With r2SCAN, we obtain for C15 CaAl$_{2}$ (Fd-3m, #227) a cell volume V (24 atoms) of 507.6 Å³.

Calculations on LiInSe$_{2}$ (lithium indium diselenide) (R-3m, #166) with TM yield a unit cell volume (hexagonal axes, Z = 3) of 251.5 Å³.

Calculations on Sc$_{3}$RuRh$_{2}$ (P-3m1, #164) with LDA yield a volume of the unit cell (6 atoms) of 93.41 Å³ and a volume per atom of 15.57 Å³.

With r2SCAN, we obtain for Mg$_{2}$Bi (P6/mmm, #191) a cell volume V of 77.74 Å³ and a number of atoms in the cell of 3.

Calculations on VNbC$_{2}$ (P-6m2, #187) with r2SCAN (remark: doubtful) yield a unit cell volume (4 atoms) of 42.00 Å³ and a volume per atom of 10.50 Å³.

Calculations on Sm$_{2}$Fe$_{15}$Co$_{2}$ (Cm, #8) with r2SCAN yield a volume of the unit cell (38 atoms) of 525.2 Å³.

With r2SCAN, we obtain for Ni3Cu3Sn2 (P-6m2) a cell volume V (8 atoms) of 105.6 Å³.

With PET-MAD-S 1.6 (machine-learned potential), we obtain for CaMg$_{2}$As$_{2}$ (P-3m1, #164) a volume of the conventional unit cell (Z = 1) of 116.6 Å³ and a volume per atom of 23.32 Å³.

With HSEsol, we obtain for La3Au2Pb4 (C2/m) a unit cell volume of 511.4 Å³, a number of formula units Z of 2 and a volume per atom of 28.41 Å³.

With PET-MAD-S 1.6 (machine-learned potential), we obtain for B20 RuGe a cell volume V of 115.5 Å³ and a number of atoms in the cell of 8.

With r2SCAN, we obtain for Zr$_{6}$TaAlC$_{8}$ (Fm-3m, #225) a cell volume of 799.4 Å³, a number of formula units Z of 4 and a volume per atom of 12.49 Å³.

Calculations on InB$_{2}$PAs$_{2}$ (P3m1, #156) with LDA yield a unit cell volume (6 atoms) of 99.71 Å³.

Calculations on SiGe (Pm, #6) with PBEsol yield a cell volume V of 170.2 Å³ and a number of atoms in the cell of 8.

Calculations on Ga$_{3}$In$_{4}$As$_{4}$Sb$_{3}$ (R3m, #160) with r2SCAN yield a unit cell volume (hexagonal axes) of 1204 Å³ and a number of formula units Z of 3.

Calculations on Ta$_{3}$AlC$_{2}$ MAX phase with r2SCAN yield a volume of the conventional unit cell of 158.5 Å³ and a number of formula units Z of 2.

Calculations on SnO$_{2}$ (tin dioxide) (I4/m, #87) with vdW-DF-cx yield a volume of the conventional unit cell of 377.6 Å³, a number of formula units Z of 8 and a volume per atom of 15.73 Å³.

With PET-OMAD-S (machine-learned potential), we obtain for ZrGeSi$_{4}$N$_{8}$ (F-43m, #216) a unit cell volume of 529.1 Å³ and a number of atoms in the cell of 56.

With PBEsol, we obtain for CaAgNiP2 (I-4m2) a unit-cell volume of 159.5 Å³, a number of formula units Z of 2 and a volume per atom of 15.95 Å³.

With r2SCAN, we obtain for K$_{4}$TeO$_{5}$ (I4, #79) a unit cell volume (Z = 2) of 356.4 Å³.

Calculations on PbSnSTe (I-4m2, #119) with PBEsol yield a unit-cell volume (Z = 4) of 457.1 Å³.

Calculations on BaLuP2O8 (P-3m1) with r2SCAN yield a cell volume of 188.0 Å³, a number of atoms in the cell of 12 and a volume per atom of 15.67 Å³.

With r²SCAN+rVV10, we obtain for Tl3TaS4 (I-43m) a volume of the conventional unit cell of 448.0 Å³ and a number of atoms in the cell of 16.

With r2SCAN, we obtain for MnTeO$_{4}$ (Cm, #8) a cell volume (Z = 8) of 561.1 Å³ and a volume per atom of 11.69 Å³.

With PBEsol, we obtain for WVO$_{4}$ (Pbcn, #60) (remark: not the ground state; doubtful) a volume of the unit cell of 245.9 Å³, a number of atoms in the cell of 24 and a volume per atom of 10.25 Å³.